Simulation summary

Crystal & Symmetry & Method & K$_0$ [GPa] \\
\hline
Nb$_3$GaN & #63 & DFT-r2SCAN & 220 \\